First-principles data

At the r²SCAN level, BCV$_3$ (P2$_1$/m) shows a density of 5.77 g cm⁻³, an energy above the convex hull of competing phases of 32 meV atom⁻¹, a cohesive energy of 6.24 eV per atom and a density of states at the Fermi energy of 0.32 per eV per atom.

At the an independent-particle absorption spectrum (r²SCAN+rVV10, shifted to HSE06's gap) level, In$_2$LiPS$_2$ (I$\bar{4}$m2) shows a birefringence at 589 nm of 0.060, a n(589 nm) of 2.70 and a theoretical absorption onset relative to the band gap of 0.06 eV.